Simulation summary

Crystal  Symmetry  Case  Method  Remark  Result
CsInI4  P21/c, monoclinic  -  r2SCAN+rVV10  -  formation energy per atom -1.1 eV per atom
Sc2IrIn  P4/mmm, tetragonal  -  r2SCAN  -  dip position in the reflection spectrum 400 nm; reflectance at the dip 41 %
Li9V5Si2O16  P-1, triclinic  -  r2SCAN+U  -  computed bandgap 1.3 eV
La2AuO2  I4/mmm, tetragonal  -  r2SCAN  -  Im ε_inter at ħω = 0.5 eV 5.9; Im ε_inter at ħω = 0.75 eV 2.5; Im ε_inter at ħω = 1 eV 2.8; Im ε_inter at ħω = 1.25 eV 1.7; Im ε_inter at ħω = 1.5 eV 1.0; Im ε_inter at ħω = 2 eV 1.1
MnFeSi2 (100)  P21, monoclinic  4.4 Å thick layer  HSE06  doubtful  WF 4.2 eV
Y2ScInN4  P4/mmm  -  PBEsol  without LO-TO splitting  highest-frequency Γ mode without LO–TO splitting 491 1/cm
BaIrAs2 (100)  Cmcm, orthorhombic  11.5 Å thick layer  r2SCAN  -  surface formation energy 0.9 J/m^2
SrPdAuAg  I-4m2, tetragonal  cell parameters taken from CaPdAuAg  PBEsol  -  electron-phonon resistivity at 300 K 7 micro-ohm cm